First-principles data

We ran PET-OMAD-S (machine-learned potential) on InSnBi [F-43m, No. 216] and found that its minimum optical phonon frequency ω_min at the Γ point (imaginary modes negative) is 75.81 1/cm. When ScCrN2 [R-3m, No. 166] is calculated with r2SCAN, the total magnetic moment per atom is 0.00 μB/atom. We ran HSE06 on HgGe2S2 [R-3m, No. 166] and found that its theoretical minimum direct band gap is 0.92 eV, its theoretical SOC-corrected band gap is 0.43 eV and its theoretical lowest direct energy gap with spin–orbit effects is 0.91 eV. When NpI2Br [C2/m] is calculated with r2SCAN+rVV10, the shortest Np–Br distance is 2.88 angstrom and the shortest Np–I distance is 3.12 angstrom. When YCu2Zn [Pnma, No. 62] is calculated with r2SCAN, the principal EFG component V_zz at the Y site is 3.67 ×10²¹ V/m², the yttrium electric field gradient (EFG) asymmetry parameter is 0.31, the principal EFG component V_zz at the Zn site is -3.62 ×10²¹ V/m², the zinc electric field gradient (EFG) asymmetry parameter is 0.06, the unsigned quadrupole coupling constant (QCC) of Zn is 10.7 MHz and the maximum zinc nuclear quadrupole resonance (NQR) frequency is 3.21 MHz. When RePtS2Se2 [Cm, No. 8] (on the lattice of TaPtS2Se2) is calculated with BEEF-vdW, the average DOS within approximately ±0.2 eV of the Fermi level is 0.684 states/eV per atom. We ran Boltzmann equation in the hybrid HSE06 on Li5YS4 [Immm] (temperature: 300) and found that its average lattice thermal conductivity at room temperature from the Boltzmann transport equation (HSE06) is 4.23 W/mK, its lattice contribution to the thermal conductivity at room temperature, minimized over direction (Boltzmann equation, HSE06 hybrid functional) is 3.26 W/mK, its ratio of largest to smallest principal lattice thermal conductivity at room temperature from the phonon Boltzmann equation at the HSE06 level is 1.89, its phonon ⟨Γ/ω⟩ at room temperature (HSE06, BTE) is 2.85 % and its coherence fraction κ_C/κ_L at room temperature (HSE06, BTE) is 6.32 %. When TmWN3 [C2/c, No. 15] is calculated with r2SCAN (remark: 4f moments left out), the total magnetic moment per atom is 0.00 μB/atom. When the cubic rubidium chloride (100)/orthorhombic indium(I) iodide (010) interface is calculated with r2SCAN+rVV10, the work of separation (WoS) is 0.258 J m-2, the shortest interatomic distance across the interface is 3.32 angstrom and the interfacial dipole energy is -0.663 eV. We ran PBEsol on HfPdCuSi2 [I-4m2, No. 119] and found that its average DOS within approximately ±0.2 eV of the Fermi level is 0.266 states/eV per atom, its polycrystalline shear modulus in the Voigt-Reuss-Hill approximation is 69.65 GPa, its Hill Young's modulus E_H is 184.3 GPa, its elastic stiffness c11 is 223.1 GPa, its elastic stiffness c12 is 141.0 GPa and its elastic stiffness c13 is 141.2 GPa. We ran r2SCAN on Mg2CdZnO4 [Cm, No. 8] (-0.5% biaxial strain in the (001) plane) and found that its cell parameter a is 11.99 angstrom, its unit-cell edge length b is 3.325 angstrom, its lattice parameter c is 5.802 angstrom, its ρ is 4.713 g/cm^3, its nearest-neighbor distance averaged over all atoms is 1.989 angstrom and its smallest first-neighbour distance of cadmium is 2.141 angstrom. We ran r2SCAN on Ti8Sn [I4/mmm, No. 139] and found that its average volume per atom is 17.7 Å3/atom. When dicesium sodium yttrium hexachloride [Fm-3m, No. 225] is calculated with r2SCAN and r2SCAN+rVV10, the electronic dielectric constant is 2.70, the lattice contribution to the static dielectric constant is 4.63, the optical refractive index is 1.64, the birefringence δ is 0.000, the reflectance in the transparent region below the gap is 0.059 and the clamped-ion polarisability is 26.0 Å³ per formula unit. We ran HSE06 on Ca2Pt3Si [R-3m, No. 166] and found that its average volume per atom is 18.0 Å3/atom. We ran HSE06 on CaGeP2O8 [C2/m] (on the lattice of SrGeP2O8) and found that its theoretical E_g is 6.11 eV. When Ba3Ga2N4 [C2/c, No. 15] is calculated with r2SCAN, the C44 is 46.6 GPa, the C55 is 36.6 GPa, the C66 is 43.1 GPa, the C15 is -19.0 GPa, the C25 is 9.1 GPa and the C35 is 9.1 GPa. When CaGe(BO3)2 [R-3] is calculated with r2SCAN, the wavenumber ν̃ of the most intense IR line is 1246 1/cm, the integrated molar absorption coefficient of the strongest IR band is 5186 km/mol, the total intensity of the IR-active modes is 8461 km/mol and the frequency of the highest polar LO mode is 1413 1/cm. When a (10-11) slab of ScMoC2 [P63/mmc, No. 194] is calculated with r2SCAN, the specific surface energy is 2.22 J m-2. When a 2D sheet of silicon monophosphide [R3m, No. 160] (2 layers) is calculated with HSE06+D3, the cleaving energy is 0.22 J m-2. When BaHN (Fm-3m) is measured, the formation enthalpy is -225 kJ/mol, or -0.777 eV/atom (298 K). When BaHN [Pnma, No. 62] is calculated with PET-MAD-S 1.6 (machine-learned potential), the formation energy from the elements is -0.75 eV atom⁻¹. We ran optB88-vdW on MgMnW2O8 [P-1] (2 + 2 superlattice) (remark: not the ground state) and found that its theoretical E_g is 1.48 eV. We ran LDA+U on In3GaP4O16 [C2] (remark: doubtful) and found that its hole effective mass m_h* harmonically averaged over directions is 6.668 m₀. When Sc2Pd5Ag [Pbam] is calculated with r2SCAN, the formation energy from the elements is -0.82 eV atom⁻¹. When Cs3Cr2Br9 [P63/mmc, No. 194] is calculated with r2SCAN+U+rVV10, the C11 is 30.2 GPa, the C12 is 10.8 GPa, the C13 is 6.7 GPa, the C33 is 30.0 GPa and the C44 is 7.0 GPa. When non-crystalline Co-Hf-Zr (10 at.% Hf and 9 at.% Zr, balance Co) is calculated with r2SCAN (remark: a learned potential made the glass), the mass density is 9.54 g/cm^3. We ran r2SCAN shifted to the HSE06 gap on RbK3Mg2Sn2 [Pm] and found that its theoretical absorption onset energy minus bandgap is 0.37 eV, its E_onset (direct absorption, α = 10/μm) is 1.46 eV, its direct-transition absorption coefficient α(589 nm) is 66 per μm and its photovoltaic efficiency limit of a 0.5 μm film from direct optical transitions is 9.2 %. When Zr2TaFe [P4mm, No. 99] is calculated with r2SCAN, the T_CW is 589 K. We ran r2SCAN on PdPt2Sb2 [R-3m, No. 166] (+2% uniaxial strain along [1-100]) and found that its minimum optical phonon frequency ω_min at the Γ point (imaginary modes negative) is 62.36 1/cm. When Mg2TiRh4Ga [P4/mmm, No. 123] is calculated with r2SCAN, the ρλ figure of merit along the worst transport axis is 21.1 ×10⁻¹⁶ Ω m². When CuCrZrS4 [Imma, No. 74] is calculated with r2SCAN, the incompressibility is 90 GPa. We ran r2SCAN on ZrAgZn [P-6m2] and found that its minimum optical phonon frequency ω_min at the Γ point (imaginary modes negative) is 84.31 1/cm. When La2MgAg3Zn4 [P-4m2, No. 115] is calculated with r2SCAN, the theoretical E_g is 0.00 eV.